Computed values

crystal; space group; method; result
Cs2Li3CrO4; Ibam; PBE+U; "unit-cell volume 628.8 Å³; number of atoms in the cell 40"
hexagonal Bi3In2Sb; P-6m2, #187; r²SCAN+rVV10; "unit-cell volume 179.8 Å³; number of formula units Z 1"
rhombohedral AlInCo4Ru2; R-3m, #166; GGA-PBE; "unit-cell volume (hexagonal axes) 319.3 Å³; number of formula units Z 3"
trigonal Ga2CdI2Br6; P-3, #147; r²SCAN; "unit-cell volume 483.0 Å³; number of formula units Z 1"
hexagonal MoCaN2; P63/mmc, #194; SOGGA11; unit-cell volume (8 atoms) 89.34 Å³
In6Al2As5PSb2; Imm2; GGA-PBE; "unit-cell volume 930.2 Å³; number of formula units Z 2"
tetragonal VTaGe; P4/nmm, #129; r²SCAN; unit-cell volume (6 atoms) 90.93 Å³
tetragonal GaSrI5; I-4, #82; HSE; "unit-cell volume 640.2 Å³; number of formula units Z 2; volume per atom 45.73 Å³"
NaRuMo2O8; C2/m; r²SCAN+U; unit-cell volume (24 atoms) 350.4 Å³
tetragonal Zn5Sc4Ca; P4/mmm, #123; PET-OMAD-S (machine-learned potential); "unit-cell volume 189.1 Å³; number of atoms in the cell 10"
cubic AlCuI4; P-43m, #215; r²SCAN+rVV10; "unit-cell volume 212.1 Å³; number of formula units Z 1"
AsO2; Pnma; HSE06+D3; unit-cell volume (24 atoms) 336.1 Å³
tetragonal Ga3AgAs2Se2; P-4m2, #115; PET-OMAD-S (machine-learned potential); "unit-cell volume 188.4 Å³; number of atoms in the cell 8"
monoclinic hafnium disulfide; P21/c, #14; r²SCAN; "unit-cell volume 242.7 Å³; number of atoms in the cell 12"
hexagonal VTiC2; P63/mmc, #194; r²SCAN; "unit-cell volume 76.00 Å³; number of atoms in the cell 8"
rhombohedral VAlO3; R3c, #161; r²SCAN+rVV10; "unit-cell volume (hexagonal axes) 277.2 Å³; number of formula units Z 6"
orthorhombic MoNpUB6; Pbam, #55; r²SCAN; unit-cell volume (36 atoms) 392.0 Å³
L12 Pd3Y; Pm-3m, #221; PET-OMAD-S (machine-learned potential); "unit-cell volume 66.71 Å³; number of atoms in the cell 4; volume per atom 16.68 Å³"
Sc2SeTe2; R-3m; DFT-LDA; "unit-cell volume (hexagonal axes, 15 atoms) 379.4 Å³; volume per atom 25.29 Å³"
cubic RhCa3O6; Fm-3m, #225; GGA-PBEsol; unit-cell volume (40 atoms) 523.7 Å³
cubic U3PaK4O12; Im-3m, #229; r²SCAN+U; "unit-cell volume (Z = 2) 645.2 Å³; volume per atom 16.13 Å³"
sinoite (disilicon dinitride oxide); -; MACE-MPA-0 (machine-learned potential); "unit-cell volume 243.9 Å³; number of formula units Z 4"
trigonal ReVS3Te; P3m1, #156; PBE+D3(BJ); "unit-cell volume 112.6 Å³; number of atoms in the cell 6"
cubic GaCuZrSc; F-43m, #216; r²SCAN; "unit-cell volume (Z = 4) 287.5 Å³; volume per atom 17.97 Å³"